First-principles data

Q: What does DFT (PBEsol) give for Al2 Ga1 P1 Sb2 (Cm)?
A: The avg. NN distance at the P site (4 neighbors) is 2.403 Å.